First-principles data

When SnBaRb2Te4 (P2_1/c) is calculated with r2SCAN+rVV10, the cell volume (32 atoms) is 1337 Å³. When AlInGa2Sb4 (Pm) is calculated with r2SCAN, the cell volume V is 244.0 Å³ and the number of atoms in the cell is 8. When Zr2LuSbO4 (P4/mmm) is calculated with r2SCAN, the cell volume (Z = 1) is 117.9 Å³ and the volume per atom is 14.74 Å³. We ran r2SCAN+U on Ni7P6O24 (C2/m) and found that its unit cell volume (Z = 2) is 908.0 Å³ and its volume per atom is 12.27 Å³. We ran r2SCAN on ReMo3K2O12 (R-3m) and found that its volume of the unit cell (hexagonal axes) is 681.5 Å³ and its number of formula units Z is 3. We ran PBE on MgGeO3 ilmenite and found that its conventional cell volume (hexagonal axes) is 303.4 Å³, its number of formula units Z is 6 and its volume per atom is 10.11 Å³. When TmDyNa2S4 (P2/m) is calculated with r2SCAN, the cell volume V (8 atoms) is 177.8 Å³. We ran r2SCAN on Ca2NaN6 (I4/mmm) and found that its volume of the conventional unit cell is 227.0 Å³ and its number of formula units Z is 2. When TaLi3O4 (P2/c) is calculated with r2SCAN, the unit cell volume (16 atoms) is 149.0 Å³. When In2MgLi4GeTe4S4 (P-42m) is calculated with r2SCAN, the cell volume is 422.6 Å³ and the number of formula units Z is 1. We ran r2SCAN on Al2ScSi2 (P-3m1) and found that its unit cell volume is 92.30 Å³ and its number of atoms in the cell is 5. When MnNb2 (I4/mmm) is calculated with AM05, the unit-cell volume (Z = 2) is 90.68 Å³.